BaAu₂BiSb (#11) / r2SCAN+rVV10 / shear modulus: 22.4 GPa / Young's modulus: 60.6 GPa / Poisson ratio: 0.35 / density: 10.5 g/cm³ / hydrostatic bulk modulus: 67.7 GPa / universal anisotropy index: 0.59
Ra₃Ti₂S₇ (#139) / r2SCAN+SOC / valence spin splitting: 0.00 meV / valence spin splitting coefficient α: 0.00 eV Å / conduction spin splitting: 0.00 meV / conduction spin splitting coefficient α: 0.00 eV Å
Fe₂NiB (#62) / DFT (r2SCAN) / largest atomic moment: 2.51 μB / magnetisation: 1.55 T / size of the spin polarisation at Fermi level: 36 % / lead of parallel spins over the best other order: 109 meV per magnetic atom
RbScS2 (R-3m), (11-20) surface, 5.7 Å film / hybrid DFT (HSE06) / calculated band gap: 2.58 eV
La₂Ni₃RuP₄ (#115) / DFT (r2SCAN) / magnetic moment: 0.06 μB per atom
(101) IrCu surface (#129), 10.1 Å film / DFT-PBEsol / surface energy: 2.54 J/m²
V₅ZnAl₄ (#123) / DFT (r2SCAN) / log moment slope with log volume: 3.20 / hydrostatic bulk modulus: 114 GPa
CrV2Te4 (Cm) / DFT (r2SCAN) / nearest neighbours (Cr–Te): 2.72 Å / nearest neighbours (V–Te): 2.74 Å
Ge3AsP2 (C2/m), at 600 K / r2SCAN+rVV10 / frequency below which heat is carried (50%): 55 cm-1 / frequency below which heat is carried (90%): 131 cm-1
LaCuGa (#62) / DFT (r2SCAN) / colour CIELAB (L*): 79 / colour CIELAB (a*): 0.00 / colour CIELAB (b*): -3 / colour CIELAB (C*): 3
amorphous GeSe (atomic ratio Ge:Se = 29:71) / r2SCAN+rVV10 (remark: a learned potential made the glass; this method failed its lab check; its conductivities tend to be low) / Allen-Feldman thermal conductivity at 300 K: 0.142 W/(m K) / thermal diffusivity at 300 K: 0.114 mm²/s
BaSn₂ (#164) / DFT-PBEsol / density: 6.04 g/cm³ / energy above competing phases: 1 meV/atom / states at Fermi level: 0.09 per eV per atom
TiAuAl (#189) / optB86b-vdW / volume: 16.5 Å³ per atom
Rh₆InGa₅ (#65) / DFT (r2SCAN) / electrons per atom (filled shells, Ga 4s): 1.0 / band centre from the Fermi level (filled shells, Ga 4s): -8.21 eV / electrons per atom (filled shells, Ga 4p): 2.0 / band centre from the Fermi level (filled shells, Ga 4p): -4.84 eV
AlZrMoS₅ (#1) / r2SCAN+rVV10 (remark: the magnetic order is undecided) / magnetic moment: 0.01 μB per atom
ZrOsGe (#189) / DFT (r2SCAN) / colour CIELAB (L*): 76 / colour CIELAB (a*): -1 / colour CIELAB (b*): -3 / colour CIELAB (C*): 3
MgFeCrO₄ (#91), temperature: 300 / r2SCAN+U (remark: without scattering by spins) / lattice thermal conductivity in its best direction at 300 K by the Boltzmann equation in r2SCAN+U: 35.45 W/(m K) / mean lattice thermal conductivity with one isotope of each element at 300 K by the Boltzmann equation in r2SCAN+U: 34.58 W/(m K) / lattice thermal conductivity along a at 300 K by the Boltzmann equation in r2SCAN+U: 33.50 W/(m K) / lattice thermal conductivity along b at 300 K by the Boltzmann equation in r2SCAN+U: 33.50 W/(m K) / lattice thermal conductivity along c at 300 K by the Boltzmann equation in r2SCAN+U: 35.45 W/(m K)
Ti₂GaC MAX phase (#194) / DFT (r2SCAN) / absorption of a small sphere in water (400 to 700 nm): 13 μm²/μm³ / absorption of a small sphere in water (700 to 1350 nm): 5.3 μm²/μm³
Na₂GeO₂(OH)₂·5H₂O (#4) / r2SCAN+rVV10 / field gradient Vzz (Ge): -7.40 ×10²¹ V/m² / field gradient's asymmetry (Ge): 0.41 / quadrupole coupling size (Ge): 35.1 MHz / highest NQR line (Ge): 5.76 MHz
TiW₅Sb₂ (#115) / r2SCAN+SOC / calculated band gap: 0.00 eV
PbHg₂ZnS₄ (#25) / DFT (r2SCAN) / highest zone-centre vibration of the computed cell: 310.2 cm⁻¹
CaAg₃Pd₄O₁₂ (#204) / DFT (r2SCAN) / magnetic moment: 0.00 μB per atom
CaLaAg₄ (#44) / DFT (r2SCAN) / bulk modulus: 60 GPa
KFeP₂S₇ (#5) / DFT (r2SCAN) / nearest neighbours (P–S): 2.01 Å / nearest neighbours (Fe–S): 2.43 Å / nearest neighbours (K–S): 3.39 Å